Simulation summary

Crystal	Space group	Functional	Result
TiPtCu2Zn	P21/m	r²SCAN	unscreened plasma energy of free electrons 3.25 eV; least unscreened plasma energy over polarisations 2.34 eV; lowest plasmon 13.69 eV; sunlight absorbed by an opaque piece 43 %; daylight through a 10 nm film 21 %; width of hyperbolic range 0.00 eV
ScZr4TiGe4	P4/m	revTPSS	density of states within about 0.2 eV of the Fermi level 0.943 states/eV per atom
rhombohedral RbLuO2 (0001)/rhombohedral YOF (0001) stack	-	r²SCAN+rVV10	work of separation 0.193 J/m²; shortest distance across 3.06 Å; interface dipole -0.271 eV
Ca4SiP4	P42/nmc	r²SCAN	energy above hull 29 meV/atom; cohesive energy 4.15 eV/atom; density 2.49 g/cm³